DFT results

hexagonal ScTa2N3 in P6_3/mmc | r²SCAN | total magnetic moment per formula unit: 0.00 μB
orthorhombic Co2Ge3O8 in Pmn2_1 | r²SCAN | magnetic moment per formula unit: 0.00 μB
triclinic Fe17Ti7O32 in P1 | r2SCAN+U | total magnetic moment per formula unit: 60.00 Bohr magnetons
monoclinic NaCu(SO4)F in C2/c | r2SCAN+U | magnetic moment per formula unit: 0.00 μB
antiperovskite Fe3PdN | PBE | net magnetic moment: 7.99 μB/formula unit
monoclinic EuCu(SeO3)2 in C2/c | r²SCAN | net moment: 6.0 μB/formula unit
orthorhombic YCoGa in Pnma | r²SCAN | total spin moment: 0.00 μB per formula unit
monoclinic K5BaCrAs4 in Cc | PBE (remark: another spin order may be lower) | net moment: 1.00 μB/formula unit
cubic Co2Rh in Fd-3m | r²SCAN | net magnetic moment: 4.85 μB per formula unit
Cs3FeF5 in P4/mbm | r²SCAN (remark: another spin order may be lower) | magnetic moment: 4.00 μB per formula unit
K2NiF4-type Sr2CoO4 | r2SCAN+rVV10 | total magnetic moment per formula unit: 2.08 μB
hexagonal In3PO4 in P6_3 | r2SCAN+rVV10 | magnetic moment: 0.00 μB/formula unit
orthorhombic MoBr3 in Pmmn | r²SCAN (remark: in its own antiferromagnetic order) | total magnetic moment per formula unit: 0.00 Bohr magnetons
monoclinic Fe2OCl4 in C2/m | HSE06 | magnetic moment: 0.00 μB/formula unit
triclinic Y17Zr6WO36 in P1 | r²SCAN (remark: the magnetic order is undecided) | net moment per formula unit: 1.00 μB
PbO-type FeTe | WC (remark: other calculations of this phase find no net moment) | magnetic moment: 1.97 μB per formula unit
orthorhombic CuCrSnSe4 in Imma | r2SCAN+rVV10 | total magnetic moment per formula unit: 0.00 μB
monoclinic Cr2TaSe6 in C2/m | r2SCAN+rVV10 | total spin moment per formula unit: 5.28 μB
cubic NdNi4Cd in F-43m | LDA+U (remark: another spin order may be lower) | magnetic moment per formula unit: 2.93 μB
UPd2Ge2 in I4/mmm | r²SCAN | net moment: 0.00 μB/formula unit
Ti2PTeS in R3m | r2SCAN+D3 | total magnetization: 0.00 μB per formula unit
HgSn3SbP in Imm2 | r2SCAN+rVV10 | magnetic moment: 0.00 μB/formula unit
ilmenite-type ZnTiO3 | r²SCAN | magnetic moment: 0.00 μB per formula unit
rhombohedral Al3RhO6 in R3 | r²SCAN | magnetic moment per formula unit: 0.00 μB
monoclinic Co3TiS5 in C2/m | r2SCAN+rVV10 | total spin moment per formula unit: 0.66 μB
tetragonal Cr3Ni12Ga in P4/mmm | r²SCAN | total magnetic moment per formula unit: 5.71 Bohr magnetons
orthorhombic Sc3Ge4 in Cmcm | r2SCAN+rVV10 | total spin moment: 0.00 μB per formula unit
tetragonal Sc16AgAl47 in I4/mmm | r²SCAN | total spin moment: 0.00 μB/formula unit
orthorhombic La3Zn9Al2 in Immm | r2SCAN+rVV10 | total spin moment: 0.00 μB per formula unit
L12 FePt3 in Pm-3m | PBE+D3 (remark: in its own antiferromagnetic order) | net magnetic moment: 0.00 μB per formula unit
trigonal Zn4FeScO7 in P3m1 | r2SCAN+U | magnetic moment per formula unit: 0.00 μB
tetragonal MgMnTe2 in P-4m2 | revPBE (remark: not the ground state) | total magnetic moment: 5.0 μB per formula unit